DFT results

We ran vdW-DF3-opt1 on ordered Mg0.5Cd0.25Zn0.25Te (space group Pmm2) and found that its formation energy per atom is -0.6 eV atom⁻¹.
We ran r2SCAN meta-GGA on V6SnSb (space group Pm-3) and found that its DOS(E_F) is 0.87 per eV per atom.
When InMgY6 (space group P4/mmm) is calculated with r2SCAN meta-GGA, the wavelength of the dip in reflectivity is 410 nm and the reflectance at the dip is 38 %.
We ran r2SCAN+rVV10 on monoclinic ferroelectric P2S6Sn2 and found that its √⟨u_a²⟩ of Sn at 298 K is 0.151 angstrom, its root-mean-square displacement of tin atoms along b at 298 K is 0.155 angstrom, its u_rms,∥c(Sn, 298 K) is 0.151 angstrom, its √⟨u_a²⟩ of P at 298 K is 0.107 angstrom, its root-mean-square displacement of phosphorus atoms along b at 298 K is 0.108 angstrom and its u_rms,∥c(P, 298 K) is 0.115 angstrom.
We ran HSE06 hybrid DFT on AgCrTe4 (space group P2/m) and found that its calculated band gap E_g is 0.0 eV.
When Fe10O11 (space group P-1) is calculated with r2SCAN+U shifted to the HSE06 gap, the refractive index for 589 nm light polarised at an angle of 38° to the a-axis is 2.33, the refractive index (589 nm, 43° from c) is 2.83 and the principal refractive index at 589 nm (41° from b) is 3.01.
When ScCo2Si (space group Fm-3m) (double counting: fixed, bands: pbesol, kelvin: 600) is calculated with PBEsol+DMFT at 600 K with a fixed double counting, paramagnetic, the gap in the paramagnetic DMFT spectral function is 0.0 eV, the DFT+DMFT mass enhancement factor is 1.81, the γ_DMFT per f.u. is 28.4 mJ/(mol K²), the maximum persistent local moment μ_loc (one Cartesian component, paramagnetic DMFT) is 0.39 μB and the max. local √⟨m_z²⟩ (DMFT) is 1.41 μB.
We ran r2SCAN meta-GGA on NbTi2Zn (space group P4/mmm) and found that its formation energy per atom is -0.1 eV atom⁻¹.
We ran r2SCAN meta-GGA on Ba3PtAg2 (space group P2/m) and found that its formation energy per atom is -0.4 eV atom⁻¹.
When BiF6LiRb2 (space group Fm-3m) is calculated with r2SCAN meta-GGA, the mean Bader effective charge Q_B of Rb is 0.90 e, the mean Bader effective charge Q_B of Li is 0.93 e, the mean Bader effective charge Q_B of Bi is 2.18 e and the mean Bader effective charge Q_B of F is -0.82 e.
We ran r2SCAN meta-GGA on C4PdSc3 (space group Immm) and found that its real permittivity ε′ at 633 nm is -2.1 and its ε_2 at 633 nm is 12.
We ran r2SCAN+rVV10 on the Pd5B2(100) (C2/c)/SnO2(100) (P4_2/mnm) interface, coincidence cell 2 and found that its smallest cross-interface atomic separation is 1.31 angstrom and its interface dipole (ID) is -1.36 eV.
We ran r2SCAN+rVV10 and r2SCAN on AlAuTe2 (space group Ibam) and found that its electron–LO-phonon coupling constant α_e is 0.149, its electron polaron binding energy is 5.4 meV, its electron polaron mass is 0.24 mₑ, its hole Fröhlich coupling constant is 0.200, its hole-polaron binding energy E_b is 7.2 meV and its polaron effective mass m_p* (holes) is 0.37 mₑ.
We ran r2SCAN meta-GGA on the (001) surface of Co4Fe3Ge (space group P4/mmm) (outermost layer a half-occupied layer of FeGe, subsurface 2 Co) and found that its mean of the two principal surface stresses (tension positive) is 3.1 N/m.
When LaPd4Sn12 (space group Im-3) is calculated with r2SCAN meta-GGA, the La 5d partial density of states at the Fermi level per eV per La atom is 0.45, the La 4f partial density of states at the Fermi level per eV per La atom is 0.27, the Pd 4d partial density of states at the Fermi level per eV per Pd atom is 0.089, the Sn 5s partial density of states at the Fermi level per eV per Sn atom is 0.049 and the Sn 5p partial density of states at the Fermi level per eV per Sn atom is 0.49.
We ran r2SCAN+rVV10 on Cl2I2Ta (space group Immm) and found that its shear modulus μ is 11.9 GPa, its Young's modulus (Y) is 29.5 GPa, its transverse contraction ratio is 0.24, its density ρ is 5.57 g/cm³, its modulus of hydrostatic compression is 16.6 GPa and its universal elastic anisotropy (A_U) is 1.7.
We ran r2SCAN with HSE06 band edges on a N-site vacancy in ordered Ga0.75Al0.25N (space group P-43m) and found that its PL band width W(300 K) for electron capture by the +2 state is 0.55 eV.
When Al3Cu2La (space group P6/mmm) is calculated with r2SCAN meta-GGA, the cell volume per atom is 18 A^3/atom.
We ran r2SCAN meta-GGA on Ag2Pd5Pt2 (space group P-1) and found that its density of states at the Fermi energy including spin-orbit interaction is 1.26 per eV per atom.
When Eu2GePd (space group Amm2) is calculated with r2SCAN meta-GGA, the μ_0M_s is 1.58 T and the Fermi-level spin polarization is 63 %.
When FeSc2Te4 (space group P2/m) is calculated with r2SCAN+rVV10, the total magnetic moment per atom is 0.0 μB/atom.
We ran r2SCAN+rVV10 on 3R-MoTe2 and found that its first-neighbor distance r(Mo–Te) is 2.72 angstrom.
When C6H12ClNO3 (space group P21) is calculated with r2SCAN+rVV10, the calculated smallest direct gap is 5.17 eV.
We ran r2SCAN meta-GGA on Sn3W(PO4)6 (space group R3) and found that its density-of-states mass of conduction electrons is 16 mₑ, its effective conduction band density of states (300 K) is 1.5e+21 per cm³, its E_CB2 − E_CB1 is 0.01 eV, its effective hole mass is 9.4 mₑ, its density-of-states mass m_d* for holes is 14 mₑ and its 300 K effective density of valence-band states N_V is 1.2e+21 per cm³.
We ran r2SCAN+rVV10 on Br6Ca2Hg (space group C2/m) and found that its density-of-states mass m_d* for holes is 6.4 mₑ, its 300 K effective density of valence-band states N_V is 4e+20 per cm³ and its energy separation between the two highest valence bands is 0.00 eV.
When IrTa2W2 (space group I4/mmm) is calculated with HSE06 hybrid DFT, the calculated band gap E_g is 0.0 eV.
We ran GFN1-xTB (tight binding) on In4N3P (space group P3m1) and found that its wavenumber of the lowest-lying optical phonon at the Brillouin zone centre (negative if imaginary) is 34.95 1/cm.
We ran r2SCAN meta-GGA on LiScOSe (space group I-4m2) and found that its density-of-states mass of conduction electrons is 2.2 mₑ, its effective conduction band density of states (300 K) is 8.4e+19 per cm³, its E_CB2 − E_CB1 is 0.12 eV, its effective hole mass is 0.64 mₑ, its density-of-states mass m_d* for holes is 3.2 mₑ and its 300 K effective density of valence-band states N_V is 1.4e+20 per cm³.
We ran r2SCAN+U shifted to the HSE06 gap on CoCrO4 (space group Cmcm) and found that its refractive index n (λ → ∞) is 2.37, its electronic contribution to the dielectric constant is 5.62, its refractive index n (λ = 589 nm) is 2.58, its long-wavelength Δn is 0.098, its birefringence at 589 nm is 0.192 and its direct-transition absorption onset at α = 1 × 10⁴ cm⁻¹ is 2.62 eV.
We ran r2SCAN meta-GGA on an Al dopant on a Co site in CoPZr4 (space group P4/mcc) (1 in every 4 substituted) and found that its electronic density of states near the Fermi level (within about 0.4 eV) is 0.911 states/eV per atom.
We ran r2SCAN meta-GGA on LaGaAl (space group Amm2) and found that its calculated band gap E_g is 0.0 eV.
When As2LaRu2 (space group I4/mmm) is calculated with r2SCAN meta-GGA, the shear modulus μ is 56.1 GPa, the Young's modulus (Y) is 144 GPa, the transverse contraction ratio is 0.28, the density ρ is 8.55 g/cm³, the modulus of hydrostatic compression is 97.0 GPa and the universal elastic anisotropy (A_U) is 1.4.